PbTaCSn (R3m); rVV10; cell volume V (hexagonal axes, 12 atoms): 282.0 Å³
fluorite europous fluoride; r2SCAN; cell volume V (12 atoms): 195.4 Å³
In4GaBSb6 (Cm); PET-OMAD-S (machine-learned potential); conventional cell volume: 726.8 Å³; number of atoms in the cell: 24
MgCoTe2 (I-42d); r2SCAN+rVV10; conventional cell volume (Z = 4): 475.4 Å³
alpha-cristobalite germanium(IV) oxide (P4_12_12); PBEsol; unit cell volume (Z = 4): 178.3 Å³; volume per atom: 14.86 Å³
PbBi11F36 (C2); r2SCAN0; unit-cell volume: 1226 Å³; number of atoms in the cell: 96; volume per atom: 12.77 Å³
In2GaAlAs4 (I-4); PBEsol; unit cell volume: 404.3 Å³; number of formula units Z: 2
FeCoPt2 (P4/mmm); r2SCAN; volume of the unit cell (4 atoms): 54.60 Å³
CsVF3 (P6_3/mmc); r2SCAN+U+rVV10; unit cell volume: 176.7 Å³; number of formula units Z: 2
Ta4W2Ti3 (P-3m1); PET-MAD-S 1.6 (machine-learned potential); volume of the unit cell: 154.7 Å³; number of formula units Z: 1
Fe5Co2 (I4/mmm); r2SCAN; cell volume V: 160.9 Å³; number of formula units Z: 2
AsPO2F6 (P-1); r2SCAN+D3(BJ); unit cell volume: 256.7 Å³; number of formula units Z: 2; volume per atom: 12.84 Å³
LaNi2AsN (Cmcm); r2SCAN; unit-cell volume (Z = 4): 291.4 Å³
WHfS4 (P-3m1); rev-vdW-DF2; cell volume (12 atoms): 237.6 Å³
AlTaO4 (aluminum orthotantalate) (P-4m2); PBEsol; volume of the unit cell: 58.65 Å³; number of atoms in the cell: 6; volume per atom: 9.775 Å³
ω-titanium; r2SCAN; volume of the conventional unit cell: 51.05 Å³; number of atoms in the cell: 3